compound; space group; functional; Im(ñ) at 589 nm
xenon; Im-3m; DD-r2SCANH; 0.000